We ran sX-LDA on CsInBiH (P3m1) (remark: doubtful: the gap is so narrow that the bands may be crossed or inverted) and found that its calculated direct band gap is 0.125 eV. When In2Ga3BAs6 (Pmm2) is calculated with DFT-HSE06, the calculated direct band gap is 0.710 eV and the directionally averaged hole effective mass (harmonic mean) is 0.134 m0. We ran DFT-HSE06 on Cs4ZnCdSb2H2 (Pm) (-1% [001] uniaxial strain) and found that its calculated direct band gap is 1.938 eV. As measured, unstrained Ag2ZnSiS4 (monoclinic, Pc) has a band gap of 3.28 eV (direct). When wurtz-kesterite Ag2ZnSiS4 (+1% [001] uniaxial strain) is calculated with GLLB-SC, the calculated direct band gap is 3.340 eV. When Mg2Cd2ZnTe5 (R3m) is calculated with HISS+SOC, the calculated direct band gap is 1.974 eV. When ZnCdHg4S2Se4 (Cm) is calculated with DFT-HSE06, the calculated direct band gap is 0.698 eV. When Ag4Au2TaNbS8 (P-4m2) (-2% biaxial strain in the (001) plane) is calculated with DFT-r2SCAN, the calculated direct band gap is 1.818 eV. We ran DFT-r2SCAN on Na2Au2SnPbO4 (C2) (lattice parameters set to Ag2Au2SnPbO4 values) and found that its calculated direct band gap is 1.505 eV. When H2Zn2O3 (P-3m1) is calculated with r2SCAN+D3(BJ), the calculated direct band gap is 2.341 eV. When MgMoN2 (P63/mmc) (+1.6% uniaxial strain along [11-20], other dimensions held) is calculated with DFT-HSE06, the calculated direct band gap is 2.271 eV. We ran TM on a (101)-oriented film of calcium chloride (approximately 14 Å thick) and found that its calculated direct band gap is 5.226 eV. When Mg2Zn5Se2Te5 (R3m) is calculated with DFT-HSE06, the calculated direct band gap is 1.527 eV.